## DyBr2Cl [C2/m, no. 12]
optB86b-vdW results
remark: 4f levels left out
calculated electronic band gap of an unsupported layer: 4.18 eV